* Cs2TlGaCl6 (Fm-3m): r²SCAN with spin–orbit coupling spin splitting ΔEVB 0.00 meV, spin-splitting coefficient αVB 0.00 eV Å, conduction-band spin splitting 0.00 meV, spin-splitting coefficient αCB 0.00 eV Å
* HfNbAl6 (P4/mmm): r²SCAN average volume per atom 16 Å3/atom
* film of Pm-3n V3Si(100) on P4/nmm LaSF(001): r²SCAN+rVV10 minimum atom–atom distance between film and substrate 2.37 Å, potential step due to the interface dipole -0.37 eV
* CdTi2Mo (P4/mmm): PBEsol lowest q = 0 optical phonon frequency ν_opt (minus sign if imaginary) 128.0 cm-1, basal-plane resistivity due to electron-phonon scattering at room temperature 33.95 μΩ·cm, phonon-limited electrical resistivity ρc at room temperature 32.96 μΩ·cm, electron-phonon coupling strength λ 0.537, 300 K electron mean free path 3.802 nm
* V2Co2Rh (P4/mbm): r²SCAN reflectivity for light of wavelength 450 nm 68 %, reflectivity for light of wavelength 550 nm 66 %, reflectivity for light of wavelength 633 nm 63 %, reflectivity for light of wavelength 650 nm 63 %
* Rb2Co2RhS4 (Fmmm): r²SCAN effective hole mass parallel to b 1.8 mₑ, mh* along a 5.1 mₑ, hole eff. mass (c direction) 22 mₑ
* Sr3CaFe4O12 (Amm2): r²SCAN Js 0.81 T, spin polarisation P(EF) 5 %
* RbLiCdTe2 (I-4m2): r²SCAN+rVV10 shifted to the HSE06 gap long-wavelength refractive index 2.38, ion-clamped dielectric constant 5.68, refractive index at a wavelength of 589 nm 2.61, Δn (long-wavelength limit) 0.025, birefringence at a wavelength of 589 nm 0.057, threshold energy for direct absorption of 1 per micrometer 2.39 eV
* NaLaCoWO6 (P21): r²SCAN+U Na-projected ⟨ωph⟩ 156 cm-1, La-projected ⟨ωph⟩ 134 cm-1, Co-projected ⟨ωph⟩ 209 cm-1, W-projected ⟨ωph⟩ 195 cm-1, O-projected ⟨ωph⟩ 421 cm-1
* CaPtAl5 (P4/mmm): r²SCAN ⟨q_Bader⟩(Ca) 1.15 e, ⟨q_Bader⟩(Pt) -4.60 e, ⟨q_Bader⟩(Al) 0.69 e
* MgAgZn2 (I-4m2): r²SCAN average volume per atom 16 Å3/atom
* Ba2YScS5 (Cmc21): r²SCAN+rVV10 and r²SCAN electron–LO-phonon coupling constant αe 1.72, electron polaron binding energy 61 meV, electron polaron effective mass 0.74 mₑ, hole polaron coupling constant (Froehlich alpha) 2.13, binding energy of the hole polaron 75 meV, m* (hole polaron) 1.2 mₑ